Simulation summary

[r²SCAN, intrinsic part, bands filled at 300 K] Pt3Pa (P6_3/mmc): r2SCAN spin Hall conductivity with spin polarization parallel to the spin current = 67 ħ/e S/cm, spin Hall conductivity (r2SCAN) = 235 ħ/e S/cm